| Crystal | Space group | System | Functional | Remark | Result |
|---|---|---|---|---|---|
| Al$_2$VTi$_5$C$_4$ | P$\bar{3}$m1 | - | PBEsol+DMFT | - | theoretical bandgap 0.00 eV |
| Sr2CoIr | R3m | - | r²SCAN+rVV10 | - | theoretical bandgap 0.00 eV |
| C$_{10}$H$_{16}$O$_2$ | Cc | - | r²SCAN+rVV10 | - | mean net atomic charge of C from Bader analysis 0.16 e; mean net atomic charge of H from Bader analysis 0.05 e; mean net atomic charge of O from Bader analysis -1.21 e |
| In$_3$Mg$_5$ | Fmmm | - | r2SCAN | - | mean Bader basin volume V$_{Bader}$ of Mg 9.5 Å3; mean Bader basin volume V$_{Bader}$ of In 44.3 Å3 |
| film of orthorhombic TiP$_2$S$_6$(110) on cubic CaO(100) | - | - | r²SCAN+rVV10 with HSE06 band edges | - | barrier height for holes going from TiP$_2$S$_6$ to CaO -0.83 eV; barrier height for electrons going from CaO to TiP$_2$S$_6$ -3.82 eV |
| Al$_{20}$Cr$_2$Ce | Fd$\bar{3}$m | (110) surface, CrAl-terminated, with 2 Al beneath and, on the other side, terminated by 2 Al, with 5 Al beneath | r2SCAN | - | γ$_{avg}$ 1.24 J m-2; average of the principal surface stresses (mean of both faces, tension positive) 2.0 N/m |
| AgMgBr$_3$ | R$\bar{3}$ | - | PBEsol | - | minimum optical phonon frequency ω$_{min}$ at the Γ point (imaginary modes negative) 24.94 cm^-1; mean electronic dielectric constant ε$_∞$ 4.019; directionally averaged long-wavelength refractive index 2.005; n$_e$ − n$_o$ -0.182 |
| BaCuPO$_4$F | P2$_1$2$_1$2$_1$ | (001) surface, BaO-terminated, with O beneath | r2SCAN | - | offset of occupied surface levels above the VB edge 0.15 eV; surface LUMO depth below the bulk conduction band minimum 0.42 eV; average surface stress (f$_{xx}$ + f$_{yy}$)/2 (positive in tension) 1.0 N/m |
| Ba$_2$N$_2$Br | C2/c | - | BEEF-vdW | - | DOS within ~0.2 eV of E$_F$ 0.506 states/eV per atom |
| glassy Sb$_{0.05}$Se$_{0.95}$ | - | - | r²SCAN+rVV10 | a learned potential made the glass; this method failed its lab check; its conductivities tend to be low | thermal conductivity (Allen-Feldman, 600 K) 0.129 W m⁻¹ K⁻¹ |
| In$_5$AgCa | P4/mmm | - | r2SCAN | - | shear modulus G 15.9 GPa; E 43.1 GPa; lateral contraction ratio ν 0.35; D$_{calc}$ 6.84 g/cm³; bulk modulus B 48.3 GPa; universal anisotropy index A^U 0.43 |
| Pt$_2$ZrS$_3$Se$_3$ | P3m1 | - | r²SCAN+D3(BJ) | - | shear modulus (VRH average) 32.82 GPa; E$_{VRH}$ 79.47 GPa; elastic stiffness coefficient c$_{11}$ 170.5 GPa; elastic stiffness coefficient c$_{12}$ 43.70 GPa; elastic stiffness coefficient c$_{13}$ 20.39 GPa |
| ZnSn0.875Ge0.125As2 | I-42d | random alloy | HSE06 | - | theoretical SOC-corrected band gap 0.68 eV; theoretical E$_g$ bowing factor 0.26 eV |
| CoNi | P-6m2 | - | r2SCAN | - | Co-3d N(E$_F$) per eV per Co atom 0.82; Ni-3d N(E$_F$) per eV per Ni atom 0.85 |
| Ag$_4$Ca$_4$Sr$_3$ | Immm | - | r2SCAN | - | second-order elastic constant C$_{11}$ 34.2 GPa; second-order elastic constant C$_{12}$ 21.7 GPa; second-order elastic constant C$_{13}$ 24.8 GPa; second-order elastic constant C$_{22}$ 39.2 GPa; second-order elastic constant C$_{23}$ 18.5 GPa; second-order elastic constant C$_{33}$ 39.0 GPa |
| ZnPdRhV | P4mm | - | r2SCAN | - | formation enthalpy -0.45 eV per atom |
| calcium nitride hydride (Ca$_2$NH) | Fd$\bar{3}$m | - | TASK | - | theoretical maximum gap around the Fermi energy 2.959 eV; theoretical energy of the lowest unoccupied state relative to the highest occupied state 2.959 eV |
| olivine CdLiPO$_4$ | - | - | r2SCAN | - | EFG V$_{zz}$ (Li) 0.064 ×10²¹ V/m²; EFG asymmetry parameter η at the Li site 0.80; size of the Li NMR quadrupolar coupling C$_Q$ 0.062 MHz; max. NQR freq. (Li) 0.034 MHz; EFG V$_{zz}$ (Cd) 7.06 ×10²¹ V/m²; EFG asymmetry parameter η at the Cd site 0.39 |
| L12 Ni$_3$Pt | Pm$\bar{3}$m | - | PBEsol | - | DOS within ~0.2 eV of E$_F$ 1.606 states/eV per atom; mean magnitude of the group velocity on the Fermi surface 2.583 10⁵ m/s; near-E$_F$ spin polarization -62.39 %; largest atomic spin magnetic moment 0.709 μB |
| CaSbF$_5$ | P2$_1$/c | - | HSE06 | - | theoretical E$_g$^dir 5.82 eV; theoretical SOC-corrected band gap 5.74 eV; theoretical minimum direct band gap with spin-orbit coupling 5.77 eV |
| InAsSe$_3$ | P2$_1$/m | - | r²SCAN+rVV10 | - | shear modulus G 19 GPa; E 49 GPa |
| Ga$_4$Co$_2$Hf$_3$ | P$\bar{6}$ | - | r2SCAN | - | theoretical bandgap 0.00 eV |
| Sc$_2$AsPO$_6$ | R3m | - | HSE06+BSE | - | electron–hole binding energy of the lowest direct excitonic state 0.987 eV; spectral position of the lowest-energy bright exciton 4.051 eV; index of refraction n at a wavelength of 589 nm accounting for electron-hole attraction 2.059 |
| Ti5Mn4Rh | P4/mmm | - | r2SCAN | - | volume 13.7 Å³ per atom |
| PtIr$_2$Mg$_6$ | P$\bar{3}$m1 | - | r2SCAN | - | second-order elastic constant C$_{11}$ 187 GPa; second-order elastic constant C$_{12}$ 76.9 GPa; second-order elastic constant C$_{13}$ 39.6 GPa; second-order elastic constant C$_{33}$ 183 GPa; second-order elastic constant C$_{44}$ 41.5 GPa; second-order elastic constant C$_{14}$ -19.1 GPa |
| NiICl | C2/m | - | r²SCAN+U+rVV10 | - | abs(m$_{spin}$) on Ni (SOC) 1.58 μB; abs(m$_{spin}$) on I (SOC) 0.16 μB |
| V5Mo4Ru | P4/mmm | - | r2SCAN | - | real part ε$_1$ of the complex permittivity for 633 nm light -1.5; imaginary relative permittivity (2nk) at 633 nm 30 |
| gold difluoride (AuF$_2$) | I4/mcm | - | r²SCAN shifted to the HSE06 gap | - | theoretical E$_{onset}$ − E$_g$ 0.16 eV; direct absorption edge (α = 10 μm⁻¹) 2.22 eV; linear absorption coefficient (direct transitions, 589 nm) 2.9 per μm; η$_{max}$ of an ideal 0.5 μm thick solar cell (direct transitions only) 20.3 % |
| MnCsC$_3$N$_3$ | Fm$\bar{3}$m | under uniaxial strain of -0.75% in the [111] direction | PBEsol | - | volume 15.4 Å³ per atom |
| SbI$_2$Br$_3$Cl$_6$ | C2/m | - | r²SCAN+rVV10 | - | volume 32.4 Å³ per atom |
| Hg$_3$K$_2$Ge$_2$S$_8$ | C2 | - | r²SCAN with spin–orbit coupling | - | intrinsic conductivity per unit relaxation time (σ/τ) at T = 900 K 7.7e-05 ×10¹⁸ per Ω m s |
| mullite-type Mn$_2$NdO$_5$ | - | at T = 300 K | r²SCAN+U | - | lattice component of thermal conductivity (κ$_l$) 13 W m⁻¹ K⁻¹; isotope-pure lattice thermal conductivity (LTC) 13 W m⁻¹ K⁻¹; lattice thermal conductivity including grain-boundary scattering (100 nm grains) 6.4 W m⁻¹ K⁻¹; lattice thermal diffusivity 5.0 mm²/s; ρc_v 2.66 MJ/(m³ K); anharmonic phonon linewidth as a percentage of phonon frequency (weighted by heat capacity) 0.94 |